Calculated properties

band alignment in G0W0 (on r2SCAN's bands) run on CaBi2Ta2O9 (Cmc21), (001) surface finished: surface ionisation potential of the most stable crystal face from one-shot GW = 8.72 eV, surface electron affinity from one-shot GW = 4.00 eV
band alignment in G0W0 (on r2SCAN's bands) run on Ba2Ta2O7 (Cmcm), (010) surface finished: surface ionisation potential of the most stable crystal face from one-shot GW = 8.49 eV, EA (G0W0, most stable surface) = 3.56 eV
band alignment in G0W0 (on r2SCAN's bands) run on ZnBeGe2N4 (Pc), (100) surface (remark: from the mean of two faces 0.6 eV apart) finished: surface ionisation potential of the most stable crystal face from one-shot GW = 7.38 eV, surface electron affinity from one-shot GW = 3.04 eV
band alignment in G0W0 (on r2SCAN's bands) run on LiScGeO4 (Pnma), (010) surface (remark: about 0.7 eV less on a face of like energy) finished: surface ionisation potential of the most stable crystal face from one-shot GW = 8.77 eV, EA (G0W0, most stable surface) = 1.83 eV